DFT results

At the r2SCAN+rVV10 level, CsBaVS4 in P21/m shows an average Cs Bader charge of 0.84 e, an average Ba Bader charge of 1.50 e, an average V Bader charge of 1.60 e and an average S Bader charge of -0.98 e.
According to r²SCAN, monoclinic Pt2PdF9 in C2 has an average Pd Bader charge of 1.14 e, an average Pt Bader charge of 1.94 e and an average F Bader charge of -0.56 e.
According to r²SCAN, Ca8Zn2Ga in C2/m has an average Ca Bader charge of 1.15 e, an average Zn Bader charge of -3.00 e and an average Ga Bader charge of -3.19 e.
According to r2SCAN+U, Mg2CrSbO6 in P21/m has an average Mg Bader charge of 1.77 e, an average Cr Bader charge of 1.90 e, an average Sb Bader charge of 3.06 e and an average O Bader charge of -1.42 e.